Calculated properties

Ti6Ge2Pt (P-62m) / WC / cell volume V: 145.3 Å³ / number of formula units Z: 1 / volume per atom: 16.15 Å³
tetragonal dimanganese boride (I4/mcm) / rVV10 / unit cell volume (12 atoms): 107.3 Å³ / volume per atom: 8.940 Å³
InGa2P3 (I-4m2) / PET-OMat-S (machine-learned potential) / unit cell volume (Z = 2): 271.6 Å³
ordered Ba0.75Sr0.25Mg (P4/mmm) / r2SCAN / unit cell volume (8 atoms): 326.0 Å³
LaVGe3 (P63/mmc) / r2SCAN / unit cell volume (Z = 2): 197.3 Å³ / volume per atom: 19.73 Å³
SiCO4 (C2221) / MACE-MPA-0 (machine-learned potential) / volume of the unit cell (24 atoms): 255.0 Å³
SrMnCoP2 (I-4m2) / r2SCAN / unit cell volume: 177.3 Å³ / number of atoms in the cell: 10
AgCuF3 (Pnma) / SevenNet-l3i5 (machine-learned potential) / unit cell volume: 255.3 Å³ / number of atoms in the cell: 20 / volume per atom: 12.76 Å³
Sr2AuAl7 (P-4m2) / r2SCAN / volume of the unit cell: 217.3 Å³ / number of formula units Z: 1 / volume per atom: 21.73 Å³
Mg3In2Ge3 (Pnma) / r2SCAN / unit-cell volume: 725.8 Å³ / number of atoms in the cell: 32
T′-lanthanum cuprate / PBEsol / conventional cell volume: 196.5 Å³ / number of atoms in the cell: 14
NaAuTe (P63/mmc) / r2SCAN+rVV10 / unit cell volume: 154.4 Å³ / number of atoms in the cell: 6
FeSe2F2 (Cmmm) / r2SCAN+rVV10 / cell volume V: 377.4 Å³ / number of atoms in the cell: 20
LiSrBi (P4/nmm) / HSE06 / unit cell volume: 175.6 Å³ / number of atoms in the cell: 6
magnesite (magnesium carbonate) / r2SCAN+rVV10 / volume of the unit cell (hexagonal axes, 30 atoms): 275.4 Å³ / volume per atom: 9.180 Å³
MgCdSeS (Pmm2) / PBEsol / volume of the unit cell: 160.4 Å³ / number of formula units Z: 2
PtLiSi (F-43m) / PBEsol / volume of the unit cell: 182.3 Å³ / number of atoms in the cell: 12
SrPdP (P-6m2) / r2SCAN / unit cell volume: 66.18 Å³ / number of formula units Z: 1
ordered In0.5Al0.5As0.5Sb0.5 (Pmm2) / r2SCAN+D3(BJ) / unit cell volume: 113.3 Å³ / number of atoms in the cell: 4 / volume per atom: 28.32 Å³
hexagonal tungsten disilicide / r2SCAN / cell volume (Z = 3): 120.2 Å³ / volume per atom: 13.35 Å³
Ca2Zr3O8 (C2/m) / rigid-ion Morse (force field) / cell volume V (Z = 2): 380.8 Å³
La2Cu2S5 (P42/m) / PET-OMat-S (machine-learned potential) / cell volume V (18 atoms): 399.9 Å³
PbHgZnS3 (P3m1) / PBEsol / unit cell volume: 153.4 Å³ / number of atoms in the cell: 6
SrZnOTe (P3m1) / r2SCAN / cell volume: 93.68 Å³ / number of atoms in the cell: 4
molybdenum(VI) oxide (R3c) / r2SCAN+U / cell volume (hexagonal axes): 322.3 Å³ / number of formula units Z: 6
UNiSb2 (P4/nmm) / r2SCAN+rVV10 / conventional cell volume: 175.4 Å³ / number of atoms in the cell: 8
TiPt2Al4 (R-3m) / PET-OMat-S (machine-learned potential) / volume of the conventional unit cell (hexagonal axes): 336.1 Å³ / number of formula units Z: 3 / volume per atom: 16.00 Å³
CdMoO2(PO4) (P21/c) / r2SCAN+U / volume of the unit cell: 462.6 Å³ / number of atoms in the cell: 36
Na2MnGeO4 (Pc) / r2SCAN+U / volume of the unit cell: 221.8 Å³ / number of atoms in the cell: 16
magnesia (F-43m) / r2SCAN / volume of the unit cell: 94.72 Å³ / number of formula units Z: 4
CaHf3N4 (Pm-3m) / r2SCAN / unit cell volume: 96.00 Å³ / number of atoms in the cell: 8
MoRh6Ga (P4/mmm) / r2SCAN / conventional cell volume (8 atoms): 111.1 Å³